Calculated properties

r2SCAN-L run on YFCl2 (space group C2/c) finished: volume of the unit cell = 324.2 Å³, number of atoms in the cell = 16, volume per atom = 20.26 Å³
PET-MAD-S 1.6+D3(BJ) (machine-learned potential) run on In2SeS (space group P-6m2) finished: volume of the unit cell = 221.3 Å³, number of formula units Z = 2
r2SCAN run on Ni6Zn2CN (space group P4/mmm) finished: volume of the unit cell = 103.6 Å³, number of atoms in the cell = 10
r2SCAN+rVV10 run on monoclinic Rb3 S3 Sc1 (space group C2/m) finished: volume of the unit cell = 934.4 Å³, number of formula units Z = 4
vdW-DF3-opt2 run on orthorhombic Ag2 Ge1 S3 (space group Cmc2_1) finished: volume of the unit cell = 533.4 Å³, number of formula units Z = 4
MACE-MPA-0 (machine-learned potential) run on orthorhombic C1 Cr3 (space group Immm) finished: volume of the unit cell = 82.89 Å³, number of formula units Z = 2
SCAN run on AlBNP (space group P3m1) finished: volume of the unit cell (Z = 1) = 45.57 Å³
r2SCAN+rVV10 run on orthorhombic Hg2 I1 Tl1 (space group Cmcm) finished: volume of the unit cell = 526.4 Å³, number of formula units Z = 4
r2SCAN run on tetragonal Cu1 Ga1 Zn4 (space group I4/mcm) finished: volume of the unit cell (24 atoms) = 359.8 Å³
PET-OMAD-S (machine-learned potential) run on rhombohedral Al1 In1 Sb2 (space group R3m) finished: volume of the unit cell (hexagonal axes) = 381.0 Å³, number of formula units Z = 3
GFN1-xTB (tight binding) run on trigonal S1 Se3 W2 (space group P-3m1) finished: volume of the unit cell = 220.0 Å³, number of formula units Z = 2
GFN1-xTB (tight binding) run on tetragonal ordered GaP0.75As0.25 (space group P-4m2) finished: volume of the unit cell = 182.9 Å³, number of atoms in the cell = 8
Tersoff (force field) run on monoclinic Ge1 Si2 (space group C2/c) finished: volume of the unit cell = 500.5 Å³, number of formula units Z = 8, volume per atom = 20.85 Å³
PBE run on Cs2LiGaCl6 (space group R-3m) finished: volume of the unit cell (hexagonal axes) = 1683 Å³, number of formula units Z = 6
r2SCAN run on tetragonal Ir1 Nd1 P1 (space group I4_1md) finished: volume of the unit cell (Z = 4) = 238.6 Å³
r2SCAN run on orthorhombic N1 O2 Si1 Y1 (space group Imma) finished: volume of the unit cell = 190.9 Å³, number of formula units Z = 4
PBE run on Ga2O3 (space group Pbcn) finished: volume of the unit cell = 196.9 Å³, number of formula units Z = 4
r2SCAN run on monoclinic Au3 In1 Mg1 (space group P2_1/m) finished: volume of the unit cell = 202.9 Å³, number of formula units Z = 2
r2SCAN run on monoclinic Cu2 H3 K1 O10 S2 (space group C2/m) finished: volume of the unit cell (36 atoms) = 380.2 Å³
r2SCAN+D3(BJ) run on trigonal ordered ReS0.5Se1.5 (space group P3m1) finished: volume of the unit cell (6 atoms) = 120.5 Å³
r2SCAN+rVV10 run on monoclinic Hg1 O4 W1 (space group P2_1/c) finished: volume of the unit cell (Z = 4) = 327.6 Å³, volume per atom = 13.65 Å³
PBE run on orthorhombic Si4 W1 Zr1 (space group F222) finished: volume of the unit cell = 362.8 Å³, number of atoms in the cell = 24
HSE06 run on BaSrN6Cl2 (space group Pm) finished: volume of the unit cell (10 atoms) = 185.0 Å³, volume per atom = 18.50 Å³
r2SCAN run on tetragonal Nb1 Si1 Sm1 (space group P4/nmm) finished: volume of the unit cell = 130.2 Å³, number of formula units Z = 2